DFT results

6H-perovskite Ba3InRu2O9; r²SCAN; elastic constant (C11) 223 GPa; elastic constant (C12) 82.8 GPa; elastic constant (C13) 87.5 GPa; elastic constant (C33) 249 GPa; elastic constant (C44) 45.1 GPa
K2TlI3 (Immm, No. 71); r2SCAN+rVV10; field gradient Vzz (K) 0.029 ×10²¹ V/m²; field gradient's asymmetry (K) 0.57; quadrupole coupling size (K) 0.042 MHz; highest NQR line (K) 0.022 MHz; field gradient Vzz (Tl) -1.23 ×10²¹ V/m²; field gradient's asymmetry (Tl) 0.14
Zr2NiGa8 (P4/mmm, No. 123); r²SCAN; mean Bader basin volume (Zr) 14.7 Å³; mean Bader basin volume (Ni) 13.5 Å³; mean Bader basin volume (Ga) 17.2 Å³
Al2Sn(BO3)2F2 (I41/amd), at 300 K; r²SCAN; cubic forces at classical thermal displacements percent of harmonic 12; four phonon percent of heat carrying phonons scattering 8; tunnelling percent of conductivity 13
Nb3VC2P2 (P3m1, No. 156); r²SCAN; interband ε2 (0.5 eV) 54; interband ε2 (0.75 eV) 42; interband ε2 (1 eV) 39; interband ε2 (1.25 eV) 32; interband ε2 (1.5 eV) 23; interband ε2 (2 eV) 20
TiMnRuAl (F-43m), (110) surface, 8.4 Å film; r²SCAN (remark: doubtful); net magnetic moment 0.69 μB per atom
BiIBr4 (C2/c, No. 15); HSE06; theoretical least direct gap 2.86 eV; theoretical band gap with spin-orbit coupling 1.93 eV; theoretical least direct gap with spin-orbit coupling 2.08 eV
ZrAgF6 (Fm-3m); LDA; density of states within about 0.2 eV of the Fermi level 0.709 states/eV per atom